Simulation summary

tetragonal Np$_{2}$Rh$_{2}$Sn (P4/mbm, #127) was studied in rVV10, where its unit-cell volume equals 217.1 Å³ and its number of formula units Z equals 2.

Within r²SCAN, cubic MoSi (Pm$\bar{3}$m, #221) is found to have a unit-cell volume of 27.81 Å³ and a number of formula units Z of 1.